{"compound": "Al3Ni2Mg", "space_group": "P4/mmm", "method": "r2SCAN", "real dielectric function ε1(633 nm)": -7.7, "ε2 at 633 nm": 15}
{"compound": "Ir9TiZr2", "space_group": "P4/mmm", "method": "r2SCAN", "real dielectric function ε1(633 nm)": 10, "ε2 at 633 nm": 21}
{"compound": "Ni2Ca2Ge", "space_group": "Fdd2", "method": "r2SCAN", "real dielectric function ε1(633 nm)": -3.1, "ε2 at 633 nm": 14}
{"compound": "Ta6MgC3S6", "space_group": "C2/m", "method": "r2SCAN", "real dielectric function ε1(633 nm)": 7.0, "ε2 at 633 nm": 3.3}